Simulation summary

Formula & Symmetry & System & Method & Remark & Result \\
\hline
Ti2RhPdCu2Al2 & P-4m2 & - & DFT-r2SCAN & - & Fermi-level DOS projected onto Ti 3d orbitals (per eV per Ti atom) 1.45; Fermi-level DOS projected onto Rh 4d orbitals (per eV per Rh atom) 0.44; Fermi-level DOS projected onto Pd 4d orbitals (per eV per Pd atom) 0.18; Fermi-level DOS projected onto Cu 3d orbitals (per eV per Cu atom) 0.26; Fermi-level DOS projected onto Al 3p orbitals (per eV per Al atom) 0.36 \\
Sn$_{3}$SrS$_{4}$ & Pm, #6 & - & r2SCAN+rVV10 & - & formation energy per atom -0.98 eV atom⁻¹ \\
Mn$_{9}$NbTa$_{2}$ & P1, #1 & - & DFT-r2SCAN & - & elastic stiffness constant C$_{24}$ 1.5 GPa; elastic stiffness constant C$_{25}$ -0.4 GPa; elastic stiffness constant C$_{26}$ 10.4 GPa; elastic stiffness constant C$_{34}$ 3.4 GPa; elastic stiffness constant C$_{35}$ 1.3 GPa; elastic stiffness constant C$_{36}$ 0.0 GPa \\
InAg$_{4}$Sr$_{5}$ & P4/mmm, #123 & - & DFT-r2SCAN & - & interband imaginary permittivity ε″ at 3 eV 6.9; interband imaginary permittivity ε″ at 5 eV 4.0 \\
mitrofanovite Pt$_{3}$Te$_{4}$ & R$\bar{3}$m, #166 & - & PET-MAD-S 1.6 (machine-learned potential) & - & formation energy per atom -0.42 eV atom⁻¹ \\
CsGe & I4$_{1}$/acd, #142 & - & DFT-r2SCAN & - & elastic stiffness constant C$_{11}$ 23.8 GPa; elastic stiffness constant C$_{12}$ 10.8 GPa; elastic stiffness constant C$_{13}$ 9.7 GPa; elastic stiffness constant C$_{33}$ 26.2 GPa; elastic stiffness constant C$_{44}$ 8.4 GPa; elastic stiffness constant C$_{66}$ 9.4 GPa \\
Fe$_{3}$TiHf$_{2}$ & P4/mmm, #123 & - & DFT-r2SCAN & - & ρ × λ (worst axis) 26.9 ×10⁻¹⁶ Ω m²; spin polarization of the current 8 % \\
RaP$_{2}$ & P2$_{1}$/c, #14 & - & r2SCAN+rVV10 & - & formation energy per atom -0.93 eV atom⁻¹ \\
Ag2HgGeSe2S2 & Fmm2 & - & GW (G0W0@HSE06) & - & calculated lowest direct bandgap 1.09 eV; quasiparticle renormalization factor Z at the VBM 0.76; Z(CBM) 0.79; calculated E$_{g}$ (with SOC) 1.08 eV; calculated minimum direct band gap with spin-orbit coupling 1.08 eV \\
gallium telluride & R3m, #160 & electrons & r2SCAN + SOC & The undoped crystal's own electrons and holes change the coefficient by 10 μV/K or more up to 10¹⁸ per cm³ at 600 K and up to 10¹⁹ at 900 K, and the second set's often at heavier doping and lower temperature too. Those values hang on the gap, and on giving electrons and holes the same relaxation time. r2SCAN usually makes a gap too narrow. HSE06 gives these bands a gap of 0.87 eV & Seebeck coefficient (1e+18 cm⁻³ doping, 300 K) -439 μV K⁻¹; Seebeck coefficient (1e+19 cm⁻³ doping, 300 K) -245 μV K⁻¹; Seebeck coefficient (1e+20 cm⁻³ doping, 300 K) -87 μV K⁻¹; Seebeck coefficient (1e+21 cm⁻³ doping, 300 K) -30 μV K⁻¹ \\
zinc silicate & Pbca, #61 & - & derived from HSE06 and from an estimate of the branch point (r2SCAN) & - & shifted CNL position E$_{CNL}$ − E$_{C}$ -0.685 eV \\
Al$_{2}$SrGeO$_{6}$ & C2/c, #15 & at 300 K & DFT-r2SCAN & - & frequency at 50% cumulative lattice thermal conductivity 63 1/cm; frequency at 90% cumulative lattice thermal conductivity 344 1/cm \\
GaSc$_{4}$Te$_{3}$ & P2/c, #13 & - & DFT-r2SCAN & - & average Sc Bader charge 1.54 e; average Ga Bader charge -2.02 e; average Te Bader charge -1.38 e \\
AlPd$_{4}$Mg$_{3}$Y$_{16}$ & R3m, #160 & - & DFT-r2SCAN & - & interstitial electron count per f.u. 0.57 \\
Zn$_{3}$LiTlO$_{4}$ & Cm, #8 & - & MACE-MPA-0 (machine-learned potential) & without LO-TO splitting & highest Γ-point phonon frequency 565 1/cm \\
Al$_{4}$MgY$_{5}$ & P4/mmm, #123 & - & DFT-r2SCAN & - & EFG V$_{zz}$ (Mg) 0.90 ×10²¹ V/m²; magnesium electric field gradient (EFG) asymmetry parameter 0.00; magnitude of the Mg quadrupole coupling constant 4.33 MHz; highest NQR transition frequency for Mg 1.30 MHz \\
TlPtTiLi & F$\bar{4}$3m, #216 & - & DFT-PBEsol & - & conduction-band effective mass 3.29 m₀ \\
Cr$_{5}$P$_{4}$O$_{16}$ & P$\bar{1}$, #2 & - & r2SCAN+U & - & shear elastic modulus 47.9 GPa; E-modulus 122 GPa; Poisson's coefficient ν 0.27; ρ$_{calc}$ 3.55 g/cm3; inverse volume compressibility 83.9 GPa; universal anisotropic index 0.97 \\
YAgS2 & P3m1 & electrons & r2SCAN + SOC & - & maximum PF/τ at room temperature 20 ×10¹⁰ W/(m K² s); maximum PF/τ at 600 K 60 ×10¹⁰ W/(m K² s); maximum PF/τ at 900 K 93 ×10¹⁰ W/(m K² s) \\
gallium nitride & - & H$_{i}$–O$_{N}$ center & DFT-r2SCAN & - & E$_{b}$ (> 0 is attractive) for (O$_{N}$-H$_{i}$)$^{2+}$ from O$_{N}^{+}$ + H$_{i}^{+}$ -0.52 eV; E$_{b}$ (> 0 is attractive) for (O$_{N}$-H$_{i}$)$^{0}$ from O$_{N}^{+}$ + H$_{i}^{-}$ 0.96 eV \\
rubidium calcium carbonate fluoride & P$\bar{6}$2m, #189 & - & DFT-r2SCAN & - & elastic stiffness constant C$_{11}$ 104 GPa; elastic stiffness constant C$_{12}$ 44.7 GPa; elastic stiffness constant C$_{13}$ 22.8 GPa; elastic stiffness constant C$_{33}$ 109 GPa; elastic stiffness constant C$_{44}$ 16.4 GPa \\
wurtzite zinc telluride & P6$_{3}$mc, #186 & +2.4% biaxial strain in the (10-10) plane, other dimensions held & PET-MAD-S 1.6 (machine-learned potential) & - & strain energy per atom 11.05 meV atom⁻¹; mean biaxial stress (tension positive) 2.444 GPa \\
Ga$_{2}$Cu$_{2}$Mg$_{7}$ & C2/m, #12 & - & DFT-r2SCAN & - & average Mg Bader charge 1.32 e; average Cu Bader charge -1.81 e; average Ga Bader charge -2.80 e \\
AuPt$_{2}$Ni$_{2}$Sc & Imm2, #44 & +2.4% biaxial strain in the (001) plane & rev-vdW-DF2 & - & density of electronic states g(E) within roughly 0.2 eV on either side of the Fermi level 0.857 states/eV per atom \\
SrGaAsO & P63mc & at 300 K & DFT-r2SCAN & - & phonon thermal conductivity in the a direction inside one 100 nm grain 7.2 W m-1 K-1; phonon thermal conductivity in the b direction inside one 100 nm grain 7.2 W m-1 K-1; c-axis κ$_{ph}$ within one 100 nm crystallite 3.1 W m-1 K-1 \\
ScPSe$_{2}$S$_{2}$ & P$\bar{1}$, #2 & - & r2SCAN+rVV10 & - & ΔE$_{hull}$ 6 meV atom⁻¹; cohesive energy E$_{c}$ 4.19 eV atom⁻¹; ρ$_{calc}$ 3.54 g/cm3 \\
Pt$_{2}$Ni$_{2}$Fe$_{3}$ & C2/m, #12 & - & DFT-r2SCAN & - & magnetic moment on the nickel atom 0.77 Bohr magnetons; magnetic moment on the platinum atom 0.41 Bohr magnetons \\
CaSn4Te5 & I4/mmm & electrons & r2SCAN + SOC & The undoped crystal's own electrons and holes change the coefficient by 10 μV/K or more up to 10¹⁹ per cm³ at 600 K and up to 10²⁰ at 900 K, and the second set's often at heavier doping and lower temperature too. Those values, of which some even have their sign reversed, hang on the gap, and on giving electrons and holes the same relaxation time. r2SCAN usually makes a gap too narrow. HSE06 gives these bands a gap of 0.32 eV & Seebeck coefficient (1e+18 cm⁻³ doping, 900 K) 73 μV K⁻¹; Seebeck coefficient (1e+19 cm⁻³ doping, 900 K) -36 μV K⁻¹; Seebeck coefficient (1e+20 cm⁻³ doping, 900 K) -230 μV K⁻¹; Seebeck coefficient (1e+21 cm⁻³ doping, 900 K) -141 μV K⁻¹ \\
ScBiSe$_{3}$ & Pnma, #62 & gap: HSE06, wavelength: 589, thickness: 500 & an independent-particle absorption spectrum (r2SCAN+rVV10, shifted to HSE06's gap) & - & calculated offset of the absorption edge above E$_{g}$ 0.40 eV; n(589 nm) 3.84; refractive-index anisotropy at 589 nm 0.214 \\
Ir$_{4}$In$_{2}$Sc$_{2}$Sr$_{7}$Ba$_{5}$O$_{24}$ & P2, #3 & - & DFT-r2SCAN & - & mean atomic volume 14.6 Å³ per atom \\
Be4SeO7 & F-43m & - & DFT-PBEsol & - & mean atomic volume 8.5 Å³ per atom \\
Al$_{2}$SiO$_{5}$(001) with a Ni(111) overlayer & - & - & r2SCAN+rVV10 with HSE06 band edges & - & electron injection barrier 3.68 eV \\